Simulation summary

[r2SCAN meta-GGA] Co₇Ge (Pmm2): magnetisation μ0M = 1.58 T, spin polarization ratio at the Fermi level = -55 %